Simulation summary

[r2SCAN] rhombohedral Li₄UPu₃Se₈ (R-3m): average Bader volume of Li = 4.2 Å3, average Bader volume of U = 21.9 Å3, average Bader volume of Pu = 21.4 Å3, average Bader volume of Se = 36.0 Å3
[r²SCAN+rVV10] monoclinic FrRbVS₃ (C2/m): average Bader volume of Fr = 42.8 Å3, average Bader volume of Rb = 28.6 Å3, average Bader volume of V = 10.4 Å3, average Bader volume of S = 35.9 Å3
[r2SCAN] orthorhombic Pt₂MnIn (Pmmn): average Bader volume of Pt = 20.1 Å3, average Bader volume of Mn = 10.7 Å3, average Bader volume of In = 14.2 Å3
[r2SCAN] hexagonal Fe₂Pt (P6₃/mmc): average Bader volume of Fe = 10.2 Å3, average Bader volume of Pt = 18.4 Å3
[r2SCAN] rhombohedral Y₄Cu₃Ga (R-3m): average Bader volume of Y = 16.8 Å3, average Bader volume of Cu = 24.9 Å3, average Bader volume of Ga = 28.6 Å3
[r2SCAN] monoclinic Ba₆Au₃Bi (P2₁/m): average Bader volume of Ba = 36.0 Å3, average Bader volume of Au = 51.0 Å3, average Bader volume of Bi = 61.3 Å3
[r2SCAN] monoclinic zirconium nitride fluoride (P2₁/c): average Bader volume of Zr = 10.8 Å3, average Bader volume of N = 13.8 Å3, average Bader volume of F = 13.4 Å3
[r²SCAN+rVV10] Sr8Bi2Sb3 (Cmmm): average Bader volume of Sr = 24.1 Å3, average Bader volume of Bi = 73.8 Å3, average Bader volume of Sb = 57.8 Å3